DFT (r2SCAN) gives CoFeB2 in No. 31 a formation energy per atom of -0.2 eV atom⁻¹.

r2SCAN+rVV10 predicts that Cs5I3Br2 in C2/m has a formation energy per atom of -1.9 eV atom⁻¹.

DFT (r2SCAN) gives HfGeO4 in No. 47 a formation energy per atom of -2.8 eV atom⁻¹.

DFT (r2SCAN) predicts that CuNiV2 in No. 11 has a formation energy per atom of -0.1 eV atom⁻¹.